First-principles data

Ge1 Si3 Sn4 (P3m1) by LAK → DOS near EF (about ±0.2 eV) 0.194 states/eV per atom